| Compound | Space group | Functional | Result |
|---|---|---|---|
| YNi2Si2 | I4/mmm, no. 139 | PBE | volume of the conventional unit cell (10 atoms) 150.5 Å³; volume per atom 15.05 Å³ |
| zinc-blende ZnTe | - | PET-OMat-S (machine-learned potential) | volume of the conventional unit cell (8 atoms) 236.4 Å³ |
| Pb3GeSe4 | R-3m, no. 166 | r2SCAN | volume of the conventional unit cell (hexagonal axes) 661.8 Å³; number of atoms in the cell 24 |
| Rb2TaNiSe4 | C2/c, no. 15 | r2SCAN+rVV10 | volume of the conventional unit cell 961.0 Å³; number of formula units Z 4 |
| AgIn6Sn | P4/mmm, no. 123 | PBEsol | volume of the conventional unit cell (8 atoms) 193.6 Å³; volume per atom 24.20 Å³ |
| HgIn2Te4 | P-42m, no. 111 | r2SCAN+rVV10 | volume of the conventional unit cell 246.5 Å³; number of atoms in the cell 7 |
| Cs2TaBr3ClI2 | Fmm2, no. 42 | HSE06 | volume of the conventional unit cell (36 atoms) 1438 Å³; volume per atom 39.95 Å³ |
| Pb2Bi2Te5 | P-3m1 | vdW-DF3-opt2 | volume of the conventional unit cell 310.7 Å³; number of formula units Z 1; volume per atom 34.52 Å³ |
| rock-salt ScP | Fm-3m | PET-OMAD-S (machine-learned potential) | volume of the conventional unit cell 144.4 Å³; number of atoms in the cell 8 |
| NiRu2Al3 | P-3m1, no. 164 | r2SCAN | volume of the conventional unit cell 76.32 Å³; number of atoms in the cell 6; volume per atom 12.72 Å³ |
| ScGa6AlN8 | P-42m | GFN1-xTB (tight binding) | volume of the conventional unit cell 198.5 Å³; number of formula units Z 1 |
| BaNCOCl | P21/m, no. 11 | PBE | volume of the conventional unit cell (10 atoms) 199.8 Å³; volume per atom 19.98 Å³ |
| Y4Al3GaO12 | P-1, no. 2 | OFR2 | volume of the conventional unit cell 206.8 Å³; number of atoms in the cell 20 |
| PbSnSSe | Cm, no. 8 | r2SCAN0 | volume of the conventional unit cell 445.2 Å³; number of formula units Z 4 |
| Y3Ga2Ge2 | C2/m, no. 12 | r2SCAN | volume of the conventional unit cell (14 atoms) 309.8 Å³; volume per atom 22.13 Å³ |
| Na3InF6 | P21/c, no. 14 | r2SCAN+rVV10 | volume of the conventional unit cell 260.4 Å³; number of formula units Z 2; volume per atom 13.02 Å³ |
| CoPt9Al2 | P4/mmm | r2SCAN | volume of the conventional unit cell (Z = 1) 175.8 Å³; volume per atom 14.65 Å³ |
| PdF3 | R-3c, no. 167 | r2SCAN | volume of the conventional unit cell (hexagonal axes) 313.3 Å³; number of formula units Z 6 |
| Pd2CuSn | P4/mmm | HSE06 | volume of the conventional unit cell (Z = 1) 61.74 Å³ |
| YAg7Al5 | Imm2 | r2SCAN | volume of the conventional unit cell (Z = 2) 452.7 Å³ |
| Mg3Zn3S5Se | P3m1, no. 156 | PBEsol | volume of the conventional unit cell 256.8 Å³; number of formula units Z 1 |
| Hf3Ti3Ge2Si | P-62m, no. 189 | PBEsol | volume of the conventional unit cell (9 atoms) 154.0 Å³ |
| Sr2CoZrO6 | Fm-3m, no. 225 | r2SCAN+U | volume of the conventional unit cell (40 atoms) 486.4 Å³ |
| PdPtCuAl | Fmmm, no. 69 | HSEsol | volume of the conventional unit cell (Z = 8) 427.6 Å³ |
| MgBeSnPbAs4 | C2 | PBEsol | volume of the conventional unit cell 1208 Å³; number of atoms in the cell 48; volume per atom 25.17 Å³ |
| Na3B2V3O12 | P31m, no. 157 | PBE+U | volume of the conventional unit cell (Z = 1) 287.4 Å³; volume per atom 14.37 Å³ |
| Sc4NbV3Si4 | I-42m, no. 121 | r2SCAN | volume of the conventional unit cell 410.1 Å³; number of atoms in the cell 24 |
| YNi2B2C | I4/mmm, no. 139 | LDA | volume of the conventional unit cell 123.2 Å³; number of formula units Z 2 |
| CsHf4Ti2Si10Te2 | P-4m2 | r2SCAN+rVV10 | volume of the conventional unit cell (Z = 1) 350.2 Å³ |
| CsI | P63/mmc, no. 194 | LDA | volume of the conventional unit cell 206.0 Å³; number of atoms in the cell 4 |
| rhombohedral Bi2Se3 | R-3m | r2SCAN+D4 | volume of the conventional unit cell (hexagonal axes) 438.1 Å³; number of formula units Z 3 |
| Al2TeS2 | Cc, no. 9 | r2SCAN | volume of the conventional unit cell (Z = 4) 505.2 Å³ |